Simulation summary

crystal; symmetry; functional; remark; result
Cs2K3NaI6; No. 8; PBEsol; -; "unit-cell volume 1081 Å³; number of atoms in the cell 24"
rutile cobaltous fluoride; -; PBE; not the ground state; "unit cell volume 71.76 Å³; number of formula units Z 2; volume per atom 11.96 Å³"
face-centered cubic cobalt metal; -; WC; -; conventional cell volume (4 atoms) 41.84 Å³
stannite Cu2CdSnS4; I-42m; r²SCAN; -; "cell volume V (Z = 2) 339.0 Å³; volume per atom 21.19 Å³"
CaMgPd2Ga2; No. 164; GAM; doubtful: it relaxed to a cell whose proportions differ from the given one's by over 8%; "cell volume V 117.5 Å³; number of atoms in the cell 6"
Ga2TeSe; P3m1; HSE06+D3; -; "volume of the conventional unit cell (16 atoms) 445.4 Å³; volume per atom 27.84 Å³"
InGa4P2Sb3; No. 160; MACE-MPA-0 (machine-learned potential); -; "volume of the unit cell (hexagonal axes) 818.5 Å³; number of atoms in the cell 30"
NiO2 (nickel(IV) oxide); No. 141; LDA; -; unit-cell volume (12 atoms) 115.2 Å³
SiTiN2; No. 166; PBE; -; "cell volume V (hexagonal axes) 104.1 Å³; number of formula units Z 3; volume per atom 8.674 Å³"
Ca2MnVO6; No. 11; r2SCAN+U; -; "unit cell volume 217.6 Å³; number of formula units Z 2"
HfO2 (hafnium(IV) oxide); No. 29; PBE; -; "conventional cell volume 136.7 Å³; number of atoms in the cell 12"
HfTiNb2; F-43m; r²SCAN; -; unit cell volume (16 atoms) 303.2 Å³